DFT results

LiPu(HF2)2F2 (P2_1/c, #14) / r²SCAN / calculated min. direct gap 1.12 eV / bandgap calculated with spin–orbit coupling (SOC) 0.87 eV
ZnGe2Cl6 (C2/c, #15) / HSE / calculated min. direct gap 4.00 eV / bandgap calculated with spin–orbit coupling (SOC) 3.95 eV